DFT results

When tetragonal VGaO4 [I-4] is calculated with GGA-PBE, the cell volume is 250.9 Å³ and the number of formula units Z is 2.

We ran rev-vdW-DF2 on trigonal W4SeTe7 [P3m1] and found that its cell volume is 297.7 Å³ and its number of formula units Z is 1.

When rhombohedral AlIn2ScO6 [R3] is calculated with GGA-PBEsol, the cell volume (hexagonal axes) is 338.8 Å³ and the number of formula units Z is 3.

We ran PET-MAD-S 1.6 (machine-learned potential) on cubic CdRb2F6 [Fm-3m] and found that its cell volume (Z = 4) is 645.1 Å³.

We ran r²SCAN+rVV10 on rhombohedral TlZr2P [R-3m] and found that its cell volume (hexagonal axes) is 256.1 Å³, its number of atoms in the cell is 12 and its volume per atom is 21.34 Å³.

We ran r2SCAN meta-GGA on cubic Al2MgSe4 [Fd-3m] and found that its cell volume is 1245 Å³ and its number of formula units Z is 8.

We ran GGA-PBEsol on cubic In8Au3Ni [Pm-3m] and found that its cell volume (Z = 1) is 265.8 Å³.

We ran GGA-PBEsol on orthorhombic NiPdGe2 [Pmn21] and found that its cell volume is 116.4 Å³ and its number of formula units Z is 2.

We ran r²SCAN+rVV10 on Sr3Zr2O7 [I4/mmm] and found that its cell volume (Z = 2) is 355.9 Å³.

We ran TM on rhombohedral perovskite NbKO3 and found that its cell volume (hexagonal axes, 15 atoms) is 196.3 Å³.

We ran r²SCAN+U on triclinic FeCu3Rb2F12 [P1] and found that its cell volume is 268.4 Å³ and its number of atoms in the cell is 18.

We ran r2SCAN meta-GGA on triclinic Cu13Si2 [P-1] and found that its cell volume (Z = 1) is 173.2 Å³.

When trigonal Al2AgRbCl8 [P-3] is calculated with r²SCAN+rVV10, the cell volume is 315.4 Å³, the number of atoms in the cell is 12 and the volume per atom is 26.28 Å³.

We ran r2SCAN meta-GGA on NaBO2 [R-3c] and found that its cell volume (hexagonal axes, Z = 18) is 769.0 Å³.

We ran r2SCAN meta-GGA on Ca3LaIr8 [P3m1] and found that its cell volume (12 atoms) is 217.1 Å³.

We ran HSE06+D3(BJ) on rhombohedral Y3Ge2 [R-3m] and found that its cell volume (hexagonal axes) is 427.5 Å³ and its number of atoms in the cell is 15.